First-principles data

When hexagonal Eu1 O9 Si3 Sn1 (P6̄c2) is calculated with r2SCAN, the mean electron effective mass is 0.65 m_e.